Calculated properties

Formula & Symmetry & System & Functional & Metastable charge-state transition level (2-/-) referenced to the VBM [eV] & Metastable charge-state transition level (3-/2-) referenced to the VBM [eV] \\
\hline
ordered Hf0.5Zr0.5O2 & No. 7 & vacancy–H defect pair (V_Zr–H_i), ordered alloy & r²SCAN & 0.94 & 0.69 \\